Computed values

With PBEsol, we obtain for Sc4Ag2ZnGa in R-3m a cell volume (hexagonal axes) of 452.3 Å³, a number of formula units Z of 3 and a volume per atom of 18.85 Å³. Calculations on zinc-blende HgSe in F-43m with LDA yield a cell volume V (Z = 4) of 226.8 Å³. Calculations on tetragonal Mg2AgAu4 in #139 with optB86b-vdW yield a unit cell volume of 262.7 Å³, a number of formula units Z of 2 and a volume per atom of 18.77 Å³. With r²SCAN+D4, we obtain for triclinic (C16H17ONSe)(C16H17O2N) in #1 a unit cell volume of 648.0 Å³ and a number of atoms in the cell of 72. With SevenNet-l3i5 (machine-learned potential), we obtain for trigonal BeCd5Se6 in #156 a volume of the unit cell (Z = 1) of 335.4 Å³. Calculations on SrRh2Bi2 in P21/m with PET-OMat-S (machine-learned potential) yield a cell volume V (Z = 2) of 247.6 Å³. Calculations on CrB-type YSi in Cmcm with r2SCAN yield a unit-cell volume (Z = 4) of 173.8 Å³. Calculations on triclinic Na3MgNbO5 in #2 with r2SCAN yield a conventional cell volume of 226.6 Å³ and a number of formula units Z of 2.